Cs<sub>2</sub>MgTiMo<sub>4</sub>O<sub>16</sub> (P-1) was studied in DFT (r2SCAN), where its net moment per formula unit equals 0.00 μB.
Ce<sub>2</sub>AuP<sub>2</sub>O (P-1) was studied in DFT (r2SCAN), where its net magnetic moment per formula unit equals 2.00 μB.
Y<sub>3</sub>ZrN<sub>4</sub> (Pm-3m) was studied in DFT (r2SCAN), where its magnetic moment equals 0.00 μB/formula unit.
V2AuGe (I4/mmm) was studied in DFT (r2SCAN), where its net magnetic moment equals 0.00 μB/formula unit.